Calculated properties

CaHfSiO$_5$ (space group C2/c, monoclinic), O vacancy, Wyckoff 4e, x = 0, y = 0.09, z = 0.25 | DD-RSH-CAM | trap level E$_t$ − E$_v$ (2+/+): 5.37 eV | trap depth E$_c$ − E$_t$ (2+/+): 3.14 eV | trap level E$_t$ − E$_v$ (+/0): 6.43 eV | trap depth E$_c$ − E$_t$ (+/0): 2.08 eV | trap level E$_t$ − E$_v$ (0/−): 7.51 eV | trap depth E$_c$ − E$_t$ (0/−): 0.99 eV
Al$_3$BC$_3$ (space group P6$_3$cm, hexagonal), temperature: 300 K | r²SCAN | median v$_g$ (heat carriers, highest-κ direction): 4.8 km/s | median relaxation time of heat-carrying phonons along the highest-κ direction: 55 ps
Ca6Cu2Al (space group Immm) | r²SCAN | worst-axis ρ$_{0λ}$: 48.4 ×10⁻¹⁶ Ω m²
trigonal Al2LuYO6 (space group P-3m1, No. 164), uniaxial strain ε = -1% along [1-100] | r²SCAN | average electron effective mass: 0.40 m0
BaPdF$_6$ (space group Fm$\bar{3}$m, cubic) | GW (G0W0 from r2SCAN) | computed minimum vertical band gap: 6.478 eV
Ba2SrTe2 (space group P4/mbm) | r2SCAN+rVV10 | mean atomic volume: 39.8 Å³ per atom
cuprite Cu$_2$O, interstitial Br diffusion, charge state +1 | r²SCAN (remark: The lowest form's or the saddle's largest moves, in the smaller cell and then in HSE06, add up to over 0.8 Å, so HSE06's value is less sure; At the lowest form the closed shell isn't the lowest electronic state; In r2SCAN, at the lowest form, the triplet lies only +0.01 eV from the closed shell before it relaxes, and no path was calculated in it) | 3D migration barrier: 0.26 eV
NbCoGe (space group Pnma, orthorhombic), uniaxial [001] strain of +2.25% | GGA-PBEsol | N(E) within ~0.4 eV of E$_F$: 0.630 states/eV per atom | strain energy: 5.128 meV/atom | axial stress under uniaxial loading (tensile positive): 5.303 GPa
HfSnO$_4$ (space group I4$_1$md, tetragonal), hole carriers | r2SCAN+SOC | highest power factor normalised by the relaxation time at 300 K: 5.4 ×10¹⁰ W/(m K² s) | highest power factor normalised by the relaxation time at 600 K: 14 ×10¹⁰ W/(m K² s) | highest power factor normalised by the relaxation time at 900 K: 25 ×10¹⁰ W/(m K² s)
LaZn2As2 (space group P-3m1) | r²SCAN | average Bader volume per La atom: 23.0 Å3 | average Bader volume per Zn atom: 15.7 Å3 | average Bader volume per As atom: 27.8 Å3
Rb$_2$Cu$_2$VTe$_4$ (space group C222, orthorhombic) | HSE | computed band-gap energy: 0.49 eV
Sn$_2$VF$_6$ (space group C2/c, monoclinic) | r2SCAN+U | mean atoms-in-molecules (AIM) charge on Sn: 1.60 e | mean atoms-in-molecules (AIM) charge on V: 1.64 e | mean atoms-in-molecules (AIM) charge on F: -0.81 e